DFT results

With GGA-PBEsol, we obtain for HfO₂ (hafnium oxide) (space group P4₂/nmc) a c-axis κ_lat at 300 K of 3.910 W m-1 K-1. Experiment gives HfO2 (monoclinic, P21/c) a thermal conductivity of 1.14 W/(m K).

With r2SCAN+rVV10, we obtain for AlSiTe (space group R3̄m) (remark: doubtful: two programs disagree under rev-vdW-DF2) a c-axis κ_lat at 300 K of 2.030 W m-1 K-1.